DFT results

Crystal  Symmetry  System  Theory  Sommerfeld coefficient [mJ/(mol K²)]
Ba2CuO3  Immm  +0.5% uniaxial strain along [001]  PBEsol+DMFT  1.998
BaNbB4  No. 191  -  PBEsol+DMFT  4.506